Calculated properties

When CuAu₆Al (#65) is calculated with DFT (r2SCAN), the ρ × λ (worst axis) is 13.9 ×10⁻¹⁶ Ω m². We ran DFT (r2SCAN) on Y₈GeSi₃Se₄ (#166) and found that its ρ × λ (worst axis) is 87.9 ×10⁻¹⁶ Ω m². We ran r2SCAN+rVV10 on La₆Ge₃TeSe₂ (#12) and found that its ρ × λ (worst axis) is 229 ×10⁻¹⁶ Ω m². We ran DFT (r2SCAN) on YMgPd4Al2 (R-3m) and found that its ρ × λ (worst axis) is 15.0 ×10⁻¹⁶ Ω m². We ran DFT (r2SCAN) on BaMg₂In₃ (#194) and found that its ρ × λ (worst axis) is 23.7 ×10⁻¹⁶ Ω m². When Ti₅Rh₂In₄ (#55) is calculated with DFT (r2SCAN), the ρ × λ (worst axis) is 48.3 ×10⁻¹⁶ Ω m². When CrMn₂Ru₃ (#15) is calculated with DFT (r2SCAN), the ρ × λ (worst axis) is 19.7 ×10⁻¹⁶ Ω m². When Zr₃Cu₃Al₂ (#193) is calculated with DFT (r2SCAN), the ρ × λ (worst axis) is 26.6 ×10⁻¹⁶ Ω m². When TiNi₄P₂ (#136) is calculated with DFT (r2SCAN), the ρ × λ (worst axis) is 16.1 ×10⁻¹⁶ Ω m² and the transport spin polarization is 4 %. When Hf₂Hg (#139) is calculated with DFT (r2SCAN), the ρ × λ (worst axis) is 23.9 ×10⁻¹⁶ Ω m². When Sr₆P₂NS (#14) is calculated with r2SCAN+rVV10, the ρ × λ (worst axis) is 299 ×10⁻¹⁶ Ω m² and the transport spin polarization is 34 %. We ran DFT (r2SCAN) on Y₂Pt₄ZnAl₃ (#115) and found that its ρ × λ (worst axis) is 25.8 ×10⁻¹⁶ Ω m². We ran DFT (r2SCAN) on Ag₂AuZn₄ (#65) and found that its ρ × λ (worst axis) is 13.8 ×10⁻¹⁶ Ω m². When TiRuPt (Amm2) is calculated with DFT (r2SCAN), the ρ × λ (worst axis) is 21.1 ×10⁻¹⁶ Ω m². We ran DFT (r2SCAN) on CaPdIn₅ (#123) and found that its ρ × λ (worst axis) is 18.2 ×10⁻¹⁶ Ω m². When MoPd₆Al (#123) is calculated with DFT (r2SCAN), the ρ × λ (worst axis) is 48.6 ×10⁻¹⁶ Ω m². We ran DFT (r2SCAN) on Mg7Zn2Ga2 (C2/m) and found that its ρ × λ (worst axis) is 15.8 ×10⁻¹⁶ Ω m². When YCuAl (#62) is calculated with DFT (r2SCAN), the ρ × λ (worst axis) is 24.2 ×10⁻¹⁶ Ω m². When Sc₅Ga₃ (#193) is calculated with DFT (r2SCAN), the ρ × λ (worst axis) is 27.1 ×10⁻¹⁶ Ω m². When TiVMo₆ (#123) is calculated with DFT (r2SCAN), the ρ × λ (worst axis) is 8.23 ×10⁻¹⁶ Ω m². When Ta₂V₄Au₃C₃ (#15) is calculated with DFT (r2SCAN), the ρ × λ (worst axis) is 20.9 ×10⁻¹⁶ Ω m². We ran DFT (r2SCAN) on EuPdAl₄Si₂ (#123) and found that its ρ × λ (worst axis) is 34.8 ×10⁻¹⁶ Ω m² and its transport spin polarization is -1 %. We ran DFT (r2SCAN) on HgPtO₂ (#166) and found that its ρ × λ (worst axis) is 59.8 ×10⁻¹⁶ Ω m². When Y8SiAs4S3 (R-3m) is calculated with DFT (r2SCAN), the ρ × λ (worst axis) is 27.2 ×10⁻¹⁶ Ω m². When ZrAsSe (#129) is calculated with DFT (r2SCAN), the ρ × λ (worst axis) is 117 ×10⁻¹⁶ Ω m². We ran DFT (r2SCAN) on RhIrPd2 (R3m) and found that its ρ × λ (worst axis) is 8.46 ×10⁻¹⁶ Ω m². When Ba₂Pd₃PtGa₄ (#115) is calculated with DFT (r2SCAN), the ρ × λ (worst axis) is 39.3 ×10⁻¹⁶ Ω m². When Ca₂Pt₂In (#15) is calculated with DFT (r2SCAN), the ρ × λ (worst axis) is 38.8 ×10⁻¹⁶ Ω m². We ran DFT (r2SCAN) on Mg₂IrGe₂ (#12) and found that its ρ × λ (worst axis) is 28.2 ×10⁻¹⁶ Ω m². We ran DFT (r2SCAN) on Sr₂MgIn₈ (#123) and found that its ρ × λ (worst axis) is 15.9 ×10⁻¹⁶ Ω m². When Hf₄FeP (#124) is calculated with DFT (r2SCAN), the ρ × λ (worst axis) is 28.3 ×10⁻¹⁶ Ω m² and the transport spin polarization is 13 %. We ran DFT (r2SCAN) on Mg5Pd2AuIn2 (P4/mbm) and found that its ρ × λ (worst axis) is 14.0 ×10⁻¹⁶ Ω m².